Computed values

* (011)-oriented Nb$_7$B$_4$C$_4$ surface [Immm], terminated by B over B and Nb: r2SCAN outward relaxation of surface B atoms relative to the slab center -0.05 Å